First-principles data

Y3CoO6 (space group Cmc21) was studied in r2SCAN+U and HSE06, where its maximum squared thickness-shear coupling factor equals 3.9 %, its highest transverse thin-film piezoelectric coefficient e_31,f equals 0.66 C m⁻² and its energy harvesting figure of merit in the optimum orientation equals 3.5 GPa.
Within r2SCAN+rVV10 and r2SCAN, SeO2 (space group P212121) is found to have a maximum squared thickness-shear coupling factor of 20.9 %, a highest transverse thin-film piezoelectric coefficient e_31,f of 0.74 C m⁻² and an energy harvesting figure of merit in the optimum orientation of 5.6 GPa.
Pb2Sb2O7 (space group Ima2) was studied in r²SCAN, where its maximum squared thickness-shear coupling factor equals 0.5 %, its highest transverse thin-film piezoelectric coefficient e_31,f equals 0.35 C m⁻² and its energy harvesting figure of merit in the optimum orientation equals 0.58 GPa.
CsTlBr4 (space group P212121) was studied in r2SCAN+rVV10 and r2SCAN, where its maximum squared thickness-shear coupling factor equals 0.0 %, its highest transverse thin-film piezoelectric coefficient e_31,f equals 0.02 C m⁻² and its energy harvesting figure of merit in the optimum orientation equals 0.01 GPa.
MnP2S6 (space group C2) was studied in r2SCAN+rVV10 and HSE06, where its maximum squared thickness-shear coupling factor equals 0.4 %, its highest transverse thin-film piezoelectric coefficient e_31,f equals 0.17 C m⁻² and its energy harvesting figure of merit in the optimum orientation equals 0.24 GPa.
Mg3BeAl8O16 (space group P63mc) was studied in r²SCAN, where its maximum squared thickness-shear coupling factor equals 0.0 %, its highest transverse thin-film piezoelectric coefficient e_31,f equals 0.06 C m⁻² and its energy harvesting figure of merit in the optimum orientation equals 0.05 GPa.
half-Heusler NbCoGe was studied in r²SCAN, where its maximum squared thickness-shear coupling factor equals 1.0 %, its highest transverse thin-film piezoelectric coefficient e_31,f equals 0.61 C m⁻² and its energy harvesting figure of merit in the optimum orientation equals 1.3 GPa.
BaFe2F8 (space group C2) was studied in r2SCAN+U and HSE06, where its maximum squared thickness-shear coupling factor equals 8.1 %, its highest transverse thin-film piezoelectric coefficient e_31,f equals 0.54 C m⁻² and its energy harvesting figure of merit in the optimum orientation equals 3.9 GPa.
Within r²SCAN, BaTi2O5 (space group C2) is found to have a maximum squared thickness-shear coupling factor of 2.3 %, a highest transverse thin-film piezoelectric coefficient e_31,f of 0.66 C m⁻² and an energy harvesting figure of merit in the optimum orientation of 1.7 GPa.
Within r²SCAN, AlAsO4 (space group P3121) is found to have a maximum squared thickness-shear coupling factor of 4.2 %, a highest transverse thin-film piezoelectric coefficient e_31,f of 0.28 C m⁻² and an energy harvesting figure of merit in the optimum orientation of 1.8 GPa.
Within r2SCAN+U and HSE06, Bi2NiAlO6 (space group R3) is found to have a maximum squared thickness-shear coupling factor of 7.9 %, a highest transverse thin-film piezoelectric coefficient e_31,f of 0.85 C m⁻² and an energy harvesting figure of merit in the optimum orientation of 3.2 GPa.
Within r2SCAN+rVV10 and r2SCAN, CsHoSiS4 (space group P212121) is found to have a maximum squared thickness-shear coupling factor of 0.0 %, a highest transverse thin-film piezoelectric coefficient e_31,f of 0.04 C m⁻² and an energy harvesting figure of merit in the optimum orientation of 0.02 GPa.
CaRuO3 (space group P6322) was studied in PBEsol+U, where its maximum squared thickness-shear coupling factor equals 0.1 %, its highest transverse thin-film piezoelectric coefficient e_31,f equals 0.17 C m⁻² and its energy harvesting figure of merit in the optimum orientation equals 0.3 GPa.
Within r²SCAN, Ag3Cu3P2S8 (space group P1) is found to have a maximum squared thickness-shear coupling factor of 2.2 %, a highest transverse thin-film piezoelectric coefficient e_31,f of 0.33 C m⁻² and an energy harvesting figure of merit in the optimum orientation of 1.3 GPa.
α-GeTe was studied in r2SCAN+rVV10 and r2SCAN, where its maximum squared thickness-shear coupling factor equals 27.2 %, its highest transverse thin-film piezoelectric coefficient e_31,f equals 3.29 C m⁻² and its energy harvesting figure of merit in the optimum orientation equals 9.6 GPa.
Within r²SCAN, B2AsP (space group I-42d) is found to have a maximum squared thickness-shear coupling factor of 0.2 %, a highest transverse thin-film piezoelectric coefficient e_31,f of 0.17 C m⁻² and an energy harvesting figure of merit in the optimum orientation of 0.3 GPa.
SiO2 (space group I-43m) was studied in r²SCAN, where its maximum squared thickness-shear coupling factor equals 1.7 %, its highest transverse thin-film piezoelectric coefficient e_31,f equals 0.10 C m⁻² and its energy harvesting figure of merit in the optimum orientation equals 0.37 GPa.
CdIn2Se4 (space group I-42m) was studied in r2SCAN+rVV10 and r2SCAN, where its maximum squared thickness-shear coupling factor equals 2.7 %, its highest transverse thin-film piezoelectric coefficient e_31,f equals 0.27 C m⁻² and its energy harvesting figure of merit in the optimum orientation equals 0.81 GPa.